DFT results

| Compound | Symmetry | Functional | DOS(EF) (with SOC) [per eV per atom] | Atomisation energy per atom including spin-orbit effects [eV per atom] |
|---|---|---|---|---|
| hafnium nitride Hf5N2 | No. 15 | r2SCAN | 0.56 | 6.83 |